Computed values

[HSE06] Mg2GeO4 [P-3m1, No. 164]: unit cell volume = 154.1 Å³, number of formula units Z = 2, volume per atom = 11.01 Å³
[r2SCAN] HgZn(SCN)4 [I-4, No. 82]: unit cell volume (28 atoms) = 569.0 Å³
[PBEsol] BaFeNiP2 [F222]: conventional cell volume (Z = 4) = 349.7 Å³
[SevenNet-0 (machine-learned potential)] Y3CoAl3Si2 [P-62m, No. 189]: volume of the conventional unit cell = 172.0 Å³, number of formula units Z = 1
[r2SCAN+rVV10] BiSiTe3 [P-31m, No. 162]: conventional cell volume = 336.6 Å³, number of atoms in the cell = 10, volume per atom = 33.66 Å³
[r2SCAN] V2AlB2 [Cmmm]: unit cell volume (10 atoms) = 102.5 Å³, volume per atom = 10.25 Å³
[r2SCAN] Ni3Be2Si4 [P-3m1, No. 164]: unit cell volume (Z = 1) = 109.4 Å³
[r2SCAN+U+rVV10] KCoO2 [P4/nmm, No. 129]: volume of the unit cell = 112.5 Å³, number of formula units Z = 2
[r2SCAN] ScB3O6 [C2, No. 5]: unit cell volume (Z = 2) = 229.6 Å³
[r2SCAN+rVV10] Li2NiP2 [P21/c, No. 14]: cell volume = 134.1 Å³, number of atoms in the cell = 10
[HSE06] SrPd2Si2 [P4/nmm, No. 129]: cell volume V (Z = 2) = 184.8 Å³
[r2SCAN+U] NiSnO3 [R-3]: cell volume (hexagonal axes) = 334.8 Å³, number of formula units Z = 6
[r2SCAN] Mn2Co3Ga [P-3m1, No. 164]: unit-cell volume (6 atoms) = 70.92 Å³
[PET-OMat-S (machine-learned potential)] Sr2Ca2Si3GeN4 [Pm, No. 6]: volume of the conventional unit cell = 200.2 Å³, number of formula units Z = 1
[BEEF-vdW] AlSb [F-43m]: cell volume V = 244.9 Å³, number of formula units Z = 4
[BEEF-vdW] CrRu [Pm-3m, No. 221]: unit cell volume = 26.77 Å³, number of atoms in the cell = 2
[r2SCAN] In3AlAs2P2 [Pmm2]: unit cell volume (8 atoms) = 204.6 Å³
[r2SCAN+rVV10] MgCN2 [I-42d, No. 122]: cell volume V (32 atoms) = 432.0 Å³
[optPBE-vdW] Hf6Nb2VIn3 [Cmmm, No. 65]: cell volume = 500.3 Å³, number of formula units Z = 2
[r2SCAN] CsScNb2O7 [P4/mmm, No. 123]: volume of the conventional unit cell = 165.3 Å³, number of atoms in the cell = 11, volume per atom = 15.03 Å³
[PET-OMAD-S (machine-learned potential)] Hf6RhPb2 [P-62m, No. 189]: cell volume V = 190.0 Å³, number of formula units Z = 1, volume per atom = 21.11 Å³
[r2SCAN] NaSmS2 [R-3m, No. 166]: cell volume (hexagonal axes) = 284.6 Å³, number of formula units Z = 3
[PBE] LaYAl2O6 [Pmn21, No. 31]: volume of the conventional unit cell (Z = 2) = 217.2 Å³
[SevenNet-0 (machine-learned potential)] Ta2V2Si4AsP3 [I4mm, No. 107]: cell volume V = 349.9 Å³, number of formula units Z = 2